First-principles data

When Na₄CdP₂ (C2) (start: r²SCAN, carriers: electrons) is calculated with G₀W₀@r2SCAN, with spin-orbit coupling where it matters, at 300 K, the G0W0 electron density-of-states effective mass is 0.15 m0.

We ran r2SCAN on Sc₂Hf (C2/m) and found that its stiffness coefficient c46 is -0.9 GPa.

We ran the RPA on the volume (on r2SCAN's orbitals) on RbLiCdTe₂ (I4̄m2) and found that its RPA equilibrium volume is 31.51 A^3/atom.

When K₄ScPa₃Te₈ (R3̄m) is calculated with r2SCAN+rVV10, the mean Bader atomic volume of potassium is 22.0 Å3, the mean Bader atomic volume of scandium is 12.6 Å3, the mean Bader atomic volume of protactinium is 24.6 Å3 and the mean Bader atomic volume of tellurium is 47.2 Å3.

When KTbTe₄ (P4/nbm) is calculated with r2SCAN+rVV10, the distance between nearest tellurium atoms is 2.80 Å, the minimum Tb–Te interatomic distance is 3.20 Å and the minimum K–Te interatomic distance is 3.60 Å.

We ran r2SCAN on Ca₂Rh₅Ga₂Ge (P4/mbm) and found that its formation energy is -0.65 eV/atom.

We ran r2SCAN on Sc₂RhIr (P4/mmm) and found that its total DOS at the Fermi energy calculated with SOC is 0.25 per eV per atom and its cohesive energy per atom with spin-orbit coupling (SOC) is 6.01 eV/atom.

We ran r2SCAN on V7Fe (I4/mmm) and found that its G is 43.9 GPa, its Young's modulus of elasticity is 121 GPa, its transverse contraction ratio is 0.37, its theoretical density is 6.67 g/cm^3, its inverse volume compressibility is 157 GPa and its universal anisotropy index A^U is 1.9.